With GGA-PBEsol, we obtain for hexagonal ZrMoC2 (P-6m2) a (ρλ)_ab of 37.31 10⁻¹⁶ Ω m² and a bulk resistivity × MFP, c direction of 16.56 10⁻¹⁶ Ω m². Calculations on γ-titanium monoaluminide with LDA yield a (ρλ)_ab of 7.773 10⁻¹⁶ Ω m² and a bulk resistivity × MFP, c direction of 10.02 10⁻¹⁶ Ω m². With r²SCAN, we obtain for B2 ScRu (Pm-3m) (-1% isotropic strain within the (001) plane) a (ρλ)_ab of 6.520 10⁻¹⁶ Ω m², a bulk resistivity × MFP, c direction of 6.659 10⁻¹⁶ Ω m², a total energy per atom referenced to zero strain of 2.725 meV per atom and a direction-averaged in-plane stress σ_ip (positive for tension) of -2.798 GPa. With r²SCAN, we obtain for cubic titanium dihydride (-4.5% isotropic strain within the (001) plane) a (ρλ)_ab of 16.95 10⁻¹⁶ Ω m², a bulk resistivity × MFP, c direction of 22.23 10⁻¹⁶ Ω m² and a direction-averaged in-plane stress σ_ip (positive for tension) of -4.389 GPa.